Calculated properties

CuSnTaS5 in P21/m was studied in PET-MAD, harmonic, on a structure that the potential relaxed and DFT didn't, where its frequency of the softest zone-centre optic mode with a machine-learning interatomic potential (negative when imaginary) equals 31 cm⁻¹, its maximum phonon frequency at Γ from a machine-learned interatomic potential (no NAC) equals 368 cm⁻¹, its phonon ω_min over cell-doubling q (ML potential, < 0 if imaginary) equals 13 cm⁻¹, its MLIP minimum phonon frequency ω_min (negative if imaginary, otherwise 0) equals 0 cm⁻¹, its highest phonon frequency from a machine-learned interatomic potential equals 368 cm⁻¹ and its MLIP-predicted mean phonon wavenumber equals 207 cm⁻¹.

DyScOS2 in P4/nmm, #129 (temperature: 300) was studied in Boltzmann equation in PET-OMat, on a structure that the potential relaxed and DFT didn't, where its proportion of lattice thermal conductivity due to interband phonon tunnelling at room temperature (Boltzmann transport, machine-learned interatomic potential) equals 3 %, its fractional four-phonon scattering rate Γ_4/Γ_tot of heat-carrying phonons at room temperature from the Boltzmann transport equation (BTE) using an ML interatomic potential equals 13 % and its Λ_50 at room temperature (phonon BTE, MLIP) equals 11.5 nm.